When SrPdPt2O6 (space group Cmmm) is calculated with SOGGA, the unit cell volume is 242.3 Å³ and the number of atoms in the cell is 20. When Ba3SrSeTe3 (space group Amm2) is calculated with HSE06 hybrid DFT, the unit-cell volume is 645.7 Å³ and the number of formula units Z is 2.